compound & space group & method & result \\
\hline
Ca$_3$ZnAl$_4$O$_{10}$ & Pca2$_1$, #29 & r²SCAN & refractive index for light polarized along the a axis 1.715; n (E ∥ b) 1.720; refractive index for light polarized along the c axis 1.714 \\
SrMg$_3$(CO$_3$)$_4$ & R32, #155 & r²SCAN & refractive index n$_⊥$ for polarisation normal to c 1.675; refractive index for light polarized along the c axis 1.513 \\
Ca$_3$ZnO$_4$ & Pmn2$_1$, #31 & r²SCAN & refractive index for light polarized along the a axis 1.835; n (E ∥ b) 1.824; refractive index for light polarized along the c axis 1.845 \\
ordered Mg$_{0.5}$Zn$_{0.5}$Se$_{0.5}$S$_{0.5}$ & R3m, #160 & r²SCAN & refractive index n$_⊥$ for polarisation normal to c 2.245; refractive index for light polarized along the c axis 2.175 \\
α-Bi(SeO$_3$)Cl & - & r²SCAN & refractive index for light polarized along the a axis 1.921; n (E ∥ b) 2.110; refractive index for light polarized along the c axis 2.025 \\
C8H6CdClN3O3S & P2_1 & r²SCAN & n (E ∥ b) 1.639; index of refraction (polarization at polar angle 49° from z, azimuth 180° from x) 1.645; index of refraction (polarization at polar angle 41° from z, azimuth 0° from x) 1.849 \\
HgCd2SeS2 & Cmc21 & r²SCAN & refractive index for light polarized along the a axis 2.601; n (E ∥ b) 2.601; refractive index for light polarized along the c axis 2.622 \\